Sr3Sn2O7(100)/AgBr(100) interface; r2SCAN+rVV10; interface separation energy: 0.94 J/m^2; shortest nearest-neighbor distance across the interface: 2.36 Å; dipole potential step across the interface: -2.42 eV
RuAl(110)/Gd3Ga5O12(110) interface; r2SCAN+rVV10 (remark: this method failed a lab check: work of separation); interface separation energy: 2.06 J/m^2